1. Ca₂AgO₃ (No. 12): r²SCAN effective mass of electrons 0.42 m_e